Simulation summary

Compound	Symmetry	Functional	Result
NaSr11Ti8V4N24	#99	DFT (PBEsol)	cell volume (48 atoms) 665.8 Å³; volume per atom 13.87 Å³
AlGaP2O8	#8	PET-MAD-S 1.6 (machine-learned potential)	cell volume (24 atoms) 263.4 Å³
Rb2NaAsCl6	#225	r2SCAN meta-GGA	cell volume 1114 Å³; number of formula units Z 4
KMnPuSe3	Cmcm	r²SCAN+rVV10	cell volume 678.5 Å³; number of atoms in the cell 24
Ca3Mg2Al	#123	r2SCAN meta-GGA	cell volume (6 atoms) 175.3 Å³; volume per atom 29.21 Å³
In4SiS3	#65	r2SCAN meta-GGA	cell volume 351.8 Å³; number of atoms in the cell 16
Pt2NiGe	Fmmm	r2SCAN meta-GGA	cell volume 443.8 Å³; number of formula units Z 8
SrLa2Zn3	#123	r2SCAN meta-GGA	cell volume 164.2 Å³; number of atoms in the cell 6